First-principles data

Formula, Space group, Method, Nickel 3d occupation number per atom, Normalized first moment of the occupied Ni 3d projected density of states about E_F [eV], Zinc 3d occupation number per atom, Normalized first moment of the occupied Zn 3d projected density of states about E_F [eV], Aluminum 3p occupation number per atom, Normalized first moment of the occupied Al 3p projected density of states about E_F [eV]
Ni2ZnAl, P4/mmm, r²SCAN, 9.0, -2.13, 10, -7.53, 2.6, -4.52